{"formula": "In2GaAs3 (110)", "sg": "C222_1", "case": "film 17.0 angstroms in thickness", "xc": "r2SCAN-L", "remark": "doubtful: it includes the strain energy of another functional's geometry", "γ_surf [J m⁻²]": 0.8}
{"formula": "HfNbTi2C4", "sg": "Pmm2", "xc": "HSE06", "calculated electronic band gap [eV]": 0.0}